{"compound": "spinel Sn3N4", "space_group": "Fd-3m", "method": "r2SCAN", "constant-volume heat capacity (Cv, 50 K) [J/(mol K)]": 18.2, "constant-volume heat capacity (Cv, 100 K) [J/(mol K)]": 49.7, "constant-volume heat capacity (Cv, 200 K) [J/(mol K)]": 98.7, "constant-volume heat capacity (Cv, 298 K) [J/(mol K)]": 128.1, "constant-volume heat capacity (Cv, 600 K) [J/(mol K)]": 160.3, "constant-volume heat capacity (Cv, 1000 K) [J/(mol K)]": 169.4}
{"compound": "Li3Y(BO3)2", "space_group": "P21/c", "method": "r2SCAN", "constant-volume heat capacity (Cv, 50 K) [J/(mol K)]": 17, "constant-volume heat capacity (Cv, 100 K) [J/(mol K)]": 64, "constant-volume heat capacity (Cv, 200 K) [J/(mol K)]": 143, "constant-volume heat capacity (Cv, 298 K) [J/(mol K)]": 191, "constant-volume heat capacity (Cv, 600 K) [J/(mol K)]": 256, "constant-volume heat capacity (Cv, 1000 K) [J/(mol K)]": 281}
{"compound": "ZnMnFe4O8", "space_group": "F-43m", "method": "r2SCAN+U", "constant-volume heat capacity (Cv, 50 K) [J/(mol K)]": 28, "constant-volume heat capacity (Cv, 100 K) [J/(mol K)]": 98, "constant-volume heat capacity (Cv, 200 K) [J/(mol K)]": 213, "constant-volume heat capacity (Cv, 298 K) [J/(mol K)]": 272, "constant-volume heat capacity (Cv, 600 K) [J/(mol K)]": 326, "constant-volume heat capacity (Cv, 1000 K) [J/(mol K)]": 340}
{"compound": "BiAlBr6", "space_group": "P-1", "method": "r2SCAN+rVV10", "constant-volume heat capacity (Cv, 50 K) [J/(mol K)]": 106.4, "constant-volume heat capacity (Cv, 100 K) [J/(mol K)]": 151.2, "constant-volume heat capacity (Cv, 200 K) [J/(mol K)]": 180.0, "constant-volume heat capacity (Cv, 298 K) [J/(mol K)]": 189.6, "constant-volume heat capacity (Cv, 600 K) [J/(mol K)]": 196.8, "constant-volume heat capacity (Cv, 1000 K) [J/(mol K)]": 198.4}
{"compound": "Ca2Zn2P3", "space_group": "C2/m", "method": "r2SCAN", "constant-volume heat capacity (Cv, 50 K) [J/(mol K)]": 37.1, "constant-volume heat capacity (Cv, 100 K) [J/(mol K)]": 95.9, "constant-volume heat capacity (Cv, 200 K) [J/(mol K)]": 145.6, "constant-volume heat capacity (Cv, 298 K) [J/(mol K)]": 160.3, "constant-volume heat capacity (Cv, 600 K) [J/(mol K)]": 170.8, "constant-volume heat capacity (Cv, 1000 K) [J/(mol K)]": 172.9}
{"compound": "Ba4Ir3O10", "space_group": "P21/c", "method": "r2SCAN", "constant-volume heat capacity (Cv, 50 K) [J/(mol K)]": 94, "constant-volume heat capacity (Cv, 100 K) [J/(mol K)]": 184, "constant-volume heat capacity (Cv, 200 K) [J/(mol K)]": 296, "constant-volume heat capacity (Cv, 298 K) [J/(mol K)]": 350, "constant-volume heat capacity (Cv, 600 K) [J/(mol K)]": 401, "constant-volume heat capacity (Cv, 1000 K) [J/(mol K)]": 416}
{"compound": "SrRuO4", "space_group": "I41/amd", "method": "r2SCAN", "constant-volume heat capacity (Cv, 50 K) [J/(mol K)]": 32.4, "constant-volume heat capacity (Cv, 100 K) [J/(mol K)]": 70.8, "constant-volume heat capacity (Cv, 200 K) [J/(mol K)]": 103.8, "constant-volume heat capacity (Cv, 298 K) [J/(mol K)]": 118.8, "constant-volume heat capacity (Cv, 600 K) [J/(mol K)]": 138.6, "constant-volume heat capacity (Cv, 1000 K) [J/(mol K)]": 145.2}
{"compound": "Ho2MgSe4", "space_group": "Fd-3m", "method": "r2SCAN+rVV10", "constant-volume heat capacity (Cv, 50 K) [J/(mol K)]": 64.4, "constant-volume heat capacity (Cv, 100 K) [J/(mol K)]": 122.5, "constant-volume heat capacity (Cv, 200 K) [J/(mol K)]": 158.2, "constant-volume heat capacity (Cv, 298 K) [J/(mol K)]": 166.6, "constant-volume heat capacity (Cv, 600 K) [J/(mol K)]": 172.9, "constant-volume heat capacity (Cv, 1000 K) [J/(mol K)]": 173.6}
{"compound": "PbCo2(HPO3)3", "space_group": "Cm", "method": "r2SCAN+U", "constant-volume heat capacity (Cv, 50 K) [J/(mol K)]": 58, "constant-volume heat capacity (Cv, 100 K) [J/(mol K)]": 135, "constant-volume heat capacity (Cv, 200 K) [J/(mol K)]": 223, "constant-volume heat capacity (Cv, 298 K) [J/(mol K)]": 277, "constant-volume heat capacity (Cv, 600 K) [J/(mol K)]": 365, "constant-volume heat capacity (Cv, 1000 K) [J/(mol K)]": 407}
{"compound": "CsReF6", "space_group": "R-3", "method": "r2SCAN", "constant-volume heat capacity (Cv, 50 K) [J/(mol K)]": 71.2, "constant-volume heat capacity (Cv, 100 K) [J/(mol K)]": 110.4, "constant-volume heat capacity (Cv, 200 K) [J/(mol K)]": 148.0, "constant-volume heat capacity (Cv, 298 K) [J/(mol K)]": 168.0, "constant-volume heat capacity (Cv, 600 K) [J/(mol K)]": 189.6, "constant-volume heat capacity (Cv, 1000 K) [J/(mol K)]": 196.0}
{"compound": "CaVSi2O6", "space_group": "C2/c", "method": "r2SCAN+U", "constant-volume heat capacity (Cv, 50 K) [J/(mol K)]": 16, "constant-volume heat capacity (Cv, 100 K) [J/(mol K)]": 58, "constant-volume heat capacity (Cv, 200 K) [J/(mol K)]": 127, "constant-volume heat capacity (Cv, 298 K) [J/(mol K)]": 167, "constant-volume heat capacity (Cv, 600 K) [J/(mol K)]": 219, "constant-volume heat capacity (Cv, 1000 K) [J/(mol K)]": 237}
{"compound": "Cu2HgSnS4", "space_group": "I-42m", "method": "r2SCAN", "constant-volume heat capacity (Cv, 50 K) [J/(mol K)]": 68.0, "constant-volume heat capacity (Cv, 100 K) [J/(mol K)]": 120.0, "constant-volume heat capacity (Cv, 200 K) [J/(mol K)]": 168.8, "constant-volume heat capacity (Cv, 298 K) [J/(mol K)]": 184.0, "constant-volume heat capacity (Cv, 600 K) [J/(mol K)]": 195.2, "constant-volume heat capacity (Cv, 1000 K) [J/(mol K)]": 198.4}
{"compound": "scheelite-type CaMoO4", "space_group": "I41/a", "experiment": "heat capacity = 115 J/(mol K) (tetragonal)", "method": "r2SCAN", "constant-volume heat capacity (Cv, 50 K) [J/(mol K)]": 17.4, "constant-volume heat capacity (Cv, 100 K) [J/(mol K)]": 51.6, "constant-volume heat capacity (Cv, 200 K) [J/(mol K)]": 91.8, "constant-volume heat capacity (Cv, 298 K) [J/(mol K)]": 112.2, "constant-volume heat capacity (Cv, 600 K) [J/(mol K)]": 136.8, "constant-volume heat capacity (Cv, 1000 K) [J/(mol K)]": 144.6}
{"compound": "GaWMoO6", "space_group": "Pc", "method": "r2SCAN+U", "constant-volume heat capacity (Cv, 50 K) [J/(mol K)]": 18.0, "constant-volume heat capacity (Cv, 100 K) [J/(mol K)]": 60.3, "constant-volume heat capacity (Cv, 200 K) [J/(mol K)]": 128.7, "constant-volume heat capacity (Cv, 298 K) [J/(mol K)]": 166.5, "constant-volume heat capacity (Cv, 600 K) [J/(mol K)]": 206.1, "constant-volume heat capacity (Cv, 1000 K) [J/(mol K)]": 217.8}
{"compound": "L12 ZrIr3", "space_group": "Pm-3m", "method": "r2SCAN", "constant-volume heat capacity (Cv, 50 K) [J/(mol K)]": 29.2, "constant-volume heat capacity (Cv, 100 K) [J/(mol K)]": 68.4, "constant-volume heat capacity (Cv, 200 K) [J/(mol K)]": 90.0, "constant-volume heat capacity (Cv, 298 K) [J/(mol K)]": 95.2, "constant-volume heat capacity (Cv, 600 K) [J/(mol K)]": 98.8, "constant-volume heat capacity (Cv, 1000 K) [J/(mol K)]": 99.2}
{"compound": "Sr2FeO3Br", "space_group": "P4/nmm", "method": "r2SCAN+U+rVV10", "constant-volume heat capacity (Cv, 50 K) [J/(mol K)]": 36.4, "constant-volume heat capacity (Cv, 100 K) [J/(mol K)]": 84.0, "constant-volume heat capacity (Cv, 200 K) [J/(mol K)]": 130.9, "constant-volume heat capacity (Cv, 298 K) [J/(mol K)]": 150.5, "constant-volume heat capacity (Cv, 600 K) [J/(mol K)]": 167.3, "constant-volume heat capacity (Cv, 1000 K) [J/(mol K)]": 172.2}
{"compound": "SmPS", "space_group": "Pnma", "method": "r2SCAN", "constant-volume heat capacity (Cv, 50 K) [J/(mol K)]": 15.9, "constant-volume heat capacity (Cv, 100 K) [J/(mol K)]": 39.0, "constant-volume heat capacity (Cv, 200 K) [J/(mol K)]": 60.9, "constant-volume heat capacity (Cv, 298 K) [J/(mol K)]": 67.8, "constant-volume heat capacity (Cv, 600 K) [J/(mol K)]": 72.9, "constant-volume heat capacity (Cv, 1000 K) [J/(mol K)]": 74.1}
{"compound": "L12 Pt3Ag", "space_group": "Pm-3m", "method": "r2SCAN", "constant-volume heat capacity (Cv, 50 K) [J/(mol K)]": 43.2, "constant-volume heat capacity (Cv, 100 K) [J/(mol K)]": 76.8, "constant-volume heat capacity (Cv, 200 K) [J/(mol K)]": 93.2, "constant-volume heat capacity (Cv, 298 K) [J/(mol K)]": 96.8, "constant-volume heat capacity (Cv, 600 K) [J/(mol K)]": 98.8, "constant-volume heat capacity (Cv, 1000 K) [J/(mol K)]": 99.6}
{"compound": "BaSn2O2(OH)2", "space_group": "P21/m", "method": "r2SCAN+rVV10", "constant-volume heat capacity (Cv, 50 K) [J/(mol K)]": 50.4, "constant-volume heat capacity (Cv, 100 K) [J/(mol K)]": 90.9, "constant-volume heat capacity (Cv, 200 K) [J/(mol K)]": 135.9, "constant-volume heat capacity (Cv, 298 K) [J/(mol K)]": 162.0, "constant-volume heat capacity (Cv, 600 K) [J/(mol K)]": 191.7, "constant-volume heat capacity (Cv, 1000 K) [J/(mol K)]": 204.3}
{"compound": "Cu2MgO3", "space_group": "Pmmn", "method": "r2SCAN", "constant-volume heat capacity (Cv, 50 K) [J/(mol K)]": 14.4, "constant-volume heat capacity (Cv, 100 K) [J/(mol K)]": 45.6, "constant-volume heat capacity (Cv, 200 K) [J/(mol K)]": 94.8, "constant-volume heat capacity (Cv, 298 K) [J/(mol K)]": 118.8, "constant-volume heat capacity (Cv, 600 K) [J/(mol K)]": 140.4, "constant-volume heat capacity (Cv, 1000 K) [J/(mol K)]": 146.4}
{"compound": "ilmenite-type TlSbO3", "space_group": "R-3", "method": "r2SCAN+rVV10", "constant-volume heat capacity (Cv, 50 K) [J/(mol K)]": 29.5, "constant-volume heat capacity (Cv, 100 K) [J/(mol K)]": 49.5, "constant-volume heat capacity (Cv, 200 K) [J/(mol K)]": 79.0, "constant-volume heat capacity (Cv, 298 K) [J/(mol K)]": 97.0, "constant-volume heat capacity (Cv, 600 K) [J/(mol K)]": 116.0, "constant-volume heat capacity (Cv, 1000 K) [J/(mol K)]": 121.5}
{"compound": "PtGeTe", "space_group": "P213", "method": "r2SCAN", "constant-volume heat capacity (Cv, 50 K) [J/(mol K)]": 22.2, "constant-volume heat capacity (Cv, 100 K) [J/(mol K)]": 50.1, "constant-volume heat capacity (Cv, 200 K) [J/(mol K)]": 66.9, "constant-volume heat capacity (Cv, 298 K) [J/(mol K)]": 71.1, "constant-volume heat capacity (Cv, 600 K) [J/(mol K)]": 73.8, "constant-volume heat capacity (Cv, 1000 K) [J/(mol K)]": 74.4}
{"compound": "BaCuF5", "space_group": "Immm", "method": "r2SCAN", "constant-volume heat capacity (Cv, 50 K) [J/(mol K)]": 42.7, "constant-volume heat capacity (Cv, 100 K) [J/(mol K)]": 85.4, "constant-volume heat capacity (Cv, 200 K) [J/(mol K)]": 129.5, "constant-volume heat capacity (Cv, 298 K) [J/(mol K)]": 148.4, "constant-volume heat capacity (Cv, 600 K) [J/(mol K)]": 166.6, "constant-volume heat capacity (Cv, 1000 K) [J/(mol K)]": 171.5}
{"compound": "Ho3Au3Sb4", "space_group": "I-43d", "method": "r2SCAN", "constant-volume heat capacity (Cv, 50 K) [J/(mol K)]": 132, "constant-volume heat capacity (Cv, 100 K) [J/(mol K)]": 206, "constant-volume heat capacity (Cv, 200 K) [J/(mol K)]": 237, "constant-volume heat capacity (Cv, 298 K) [J/(mol K)]": 244, "constant-volume heat capacity (Cv, 600 K) [J/(mol K)]": 248, "constant-volume heat capacity (Cv, 1000 K) [J/(mol K)]": 249}